Calculations on Pd5Si2 [C2/c] with DFT-r2SCAN yield an E_hull of 40 meV atom⁻¹, a cohesive energy per atom of 4.86 eV per atom, a N(EF) of 0.31 per eV per atom, a bare Sommerfeld coefficient of 5.04 mJ/(mol K²) and a theoretical density of 9.49 g/cm3.

With r2SCAN+U+rVV10, we obtain for monoclinic InCrF4 (indium chromium fluoride) [C2/m] a constant-volume heat capacity (Cv, 50 K) of 34.8 J/(mol K), a constant-volume heat capacity (Cv, 100 K) of 66.6 J/(mol K), a constant-volume heat capacity (Cv, 200 K) of 106.2 J/(mol K), a constant-volume heat capacity (Cv, 298 K) of 125.4 J/(mol K), a constant-volume heat capacity (Cv, 600 K) of 142.8 J/(mol K) and a constant-volume heat capacity (Cv, 1000 K) of 147.0 J/(mol K).

With DFT-r2SCAN, we obtain for Pr2Mn3Cu9P7 [P-6] an E_hull of 0.0 meV atom⁻¹, a N(EF) of 0.09 per eV per atom, a bare Sommerfeld coefficient of 4.4 mJ/(mol K²), a theoretical density of 6.68 g/cm3 and a net magnetic moment excluding 4f moments of 4.8 μB per formula unit.

With DFT-r2SCAN, we obtain for TaWIr6 [P-6m2] an E_hull of 0.0 meV atom⁻¹, a cohesive energy per atom of 7.89 eV per atom, a N(EF) of 0.42 per eV per atom, a bare Sommerfeld coefficient of 7.84 mJ/(mol K²), a theoretical density of 21.55 g/cm3 and a DFT+SOC formation energy of -0.555 eV per atom.

With PET-OMAD-S (machine-learned potential), we obtain for CaBe2P2 [P-3m1] a lowest Γ-point phonon frequency excluding acoustic modes (imaginary reported as negative) of 152.4 1/cm, a mean linear expansion coefficient α at 300 K of 10.07 ppm/°C, a linear thermal expansivity normal to the c-axis at 300 K of 9.895 ppm/°C, a linear thermal expansion coefficient parallel to the c axis at 300 K of 10.41 ppm/°C, a heat-capacity-weighted average of the mode Grüneisen parameters at 300 K of 1.193 and an isobaric heat capacity at 300 K of 101.95 J/(mol K).

Calculations on Mo2O3 [R-3c] with PBEsol+DMFT yield a linear specific heat coefficient γ of 1.235 mJ/(mol K²).

With PBEsol+DMFT, we obtain for a (100) slab of monoclinic Y2Cu2O5 (yttrium copper oxide) [C2/m] (film thickness 11.5 Å) a linear specific heat coefficient γ of 14.832 mJ/(mol K²).

With DFT-r2SCAN, we obtain for orthorhombic ThRu2B2 (thorium ruthenium boride) [Fddd] an E_hull of 0.0 meV atom⁻¹, a cohesive energy per atom of 6.82 eV per atom, a N(EF) of 0.28 per eV per atom, a bare Sommerfeld coefficient of 3.30 mJ/(mol K²), a theoretical density of 10.19 g/cm3 and a DFT+SOC formation energy of -0.643 eV per atom.

Calculations on Mg3Au13 [P4mm] with DFT-r2SCAN yield an E_hull of 6 meV atom⁻¹, a cohesive energy per atom of 3.41 eV per atom, a N(EF) of 0.25 per eV per atom, a bare Sommerfeld coefficient of 9.4 mJ/(mol K²), a theoretical density of 15.77 g/cm3 and a DFT+SOC formation energy of -0.313 eV per atom.

With DFT-r2SCAN, we obtain for cubic La-Y-Co compound LaY3Co [Pm-3m] an E_hull of 76 meV atom⁻¹, a cohesive energy per atom of 4.18 eV per atom, a N(EF) of 1.17 per eV per atom, a bare Sommerfeld coefficient of 13.75 mJ/(mol K²) and a theoretical density of 5.05 g/cm3.

Calculations on tetragonal Cr-Co-Ir compound Cr4CoIr3 [I4/mmm] with DFT-r2SCAN yield an E_hull of 72 meV atom⁻¹, a cohesive energy per atom of 5.12 eV per atom, a N(EF) of 1.24 per eV per atom, a bare Sommerfeld coefficient of 23.36 mJ/(mol K²), a theoretical density of 13.32 g/cm3 and a DFT+SOC formation energy of -0.118 eV per atom.

With PBEsol+DMFT, we obtain for monoclinic Sr2PdPtAs2 (strontium palladium platinum arsenide) [Pc] a linear specific heat coefficient γ of 5.610 mJ/(mol K²).

With r2SCAN+rVV10, we obtain for tetragonal Rh-Au-Bi compound RhAuBi4 [P4/mmm] an E_hull of 30 meV atom⁻¹, a cohesive energy per atom of 3.39 eV per atom, a N(EF) of 0.33 per eV per atom, a bare Sommerfeld coefficient of 4.68 mJ/(mol K²), a theoretical density of 11.93 g/cm3 and a DFT+SOC formation energy of -0.026 eV per atom.

Calculations on LuAP perovskite (LuAlO3) with r2SCAN, harmonic yield a first phonon band gap edge ratio from r2SCAN (upper/lower, 1 when there is no gap) of 1.2, a zero-point energy (ZPE) calculated with r2SCAN of 74.8 meV atom⁻¹ and a S_vib(298 K, r2SCAN) of 82.0 J/(mol K).

Calculations on Eu3Al2Ge4 [C2/m] with DFT-r2SCAN yield an E_hull of 5 meV atom⁻¹, a cohesive energy per atom of 3.89 eV per atom, a N(EF) of 0.27 per eV per atom, a bare Sommerfeld coefficient of 5.67 mJ/(mol K²) and a theoretical density of 6.45 g/cm3.

Calculations on Ruddlesden–Popper Ca3Mn2O7 [Cmc21] with r2SCAN+U yield a vibrational entropy at 50 K of 7 J/(mol K), a vibrational entropy at 100 K of 41 J/(mol K), a vibrational entropy at 200 K of 133 J/(mol K), a vibrational entropy at 298 K of 216 J/(mol K), a vibrational entropy at 600 K of 397 J/(mol K) and a vibrational entropy at 1000 K of 542 J/(mol K).

Calculations on tetragonal Sr2Ni4GeP3 [P4mm] with DFT-r2SCAN yield an E_hull of 32 meV atom⁻¹, a cohesive energy per atom of 4.40 eV per atom, a N(EF) of 0.60 per eV per atom, a bare Sommerfeld coefficient of 14.1 mJ/(mol K²) and a theoretical density of 5.65 g/cm3.

With PBEsol+DMFT, we obtain for rhombohedral MgTi2TaO6 (magnesium titanium tantalum oxide) [R3] a linear specific heat coefficient γ of 21.87 mJ/(mol K²).

With PBEsol+DMFT, we obtain for TaTiMn4B2 [Amm2] a linear specific heat coefficient γ of 31.480 mJ/(mol K²).

With DFT-r2SCAN, we obtain for orthorhombic GaAlO3 (gallium aluminum oxide) [Pna21] a vibrational entropy at 50 K of 2.5 J/(mol K), a vibrational entropy at 100 K of 12.5 J/(mol K), a vibrational entropy at 200 K of 42.0 J/(mol K), a vibrational entropy at 298 K of 72.0 J/(mol K), a vibrational entropy at 600 K of 142.0 J/(mol K) and a vibrational entropy at 1000 K of 201.5 J/(mol K).

With DFT-r2SCAN, we obtain for tetragonal La-Sc-Pt compound La2ScPt2 [P4/mbm] an E_hull of 84 meV atom⁻¹, a cohesive energy per atom of 5.67 eV per atom, a N(EF) of 1.08 per eV per atom, a bare Sommerfeld coefficient of 12.75 mJ/(mol K²), a theoretical density of 9.50 g/cm3 and a DFT+SOC formation energy of -0.997 eV per atom.

Calculations on Ti2VO4 [Cmmm] with r2SCAN+U, quasi-harmonic to first order, at constant pressure, with the electrons' part, if any yield a Cp(300 K) from r2SCAN+U of 135.8 J/(mol K).

With DFT-r2SCAN, we obtain for BaLaCuS3 [Pnma] a vibrational entropy at 50 K of 24.6 J/(mol K), a vibrational entropy at 100 K of 75.6 J/(mol K), a vibrational entropy at 200 K of 156.6 J/(mol K), a vibrational entropy at 298 K of 211.2 J/(mol K), a vibrational entropy at 600 K of 312.6 J/(mol K) and a vibrational entropy at 1000 K of 388.2 J/(mol K).

With DFT-r2SCAN, we obtain for orthorhombic Ca-Ag-Zn compound CaAgZn [Imm2] an E_hull of 0.0 meV atom⁻¹, a cohesive energy per atom of 2.44 eV per atom, a N(EF) of 0.55 per eV per atom, a bare Sommerfeld coefficient of 3.90 mJ/(mol K²) and a theoretical density of 5.40 g/cm3.